rVV10 run on CrVSe4 (P2/m) (remark: doubtful: the cells may be in different spin or electronic states, so their differences needn't come from the stated change) finished: highest zone-centre vibration of the computed cell = 281.4 cm⁻¹, largest spin moment on one atom = 2.369 μB
r2SCAN+rVV10 run on NpBiAgS4 (Imma) finished: electron density of states mass = 7.6 m_e, effective density of conduction states at 300 K = 5.2e+20 per cm³, distance to the next conduction band of its spin = 0.06 eV, hole mass = 0.74 m_e, hole density of states mass = 0.67 m_e, effective density of valence states at 300 K = 1.4e+19 per cm³